{"compound": "CaLaPd6", "space_group": "P-6m2, hexagonal", "method": "DFT (r2SCAN)", "elastic constant (C11) [GPa]": 145, "elastic constant (C12) [GPa]": 82.5, "elastic constant (C13) [GPa]": 82.3, "elastic constant (C33) [GPa]": 180, "elastic constant (C44) [GPa]": 28.7}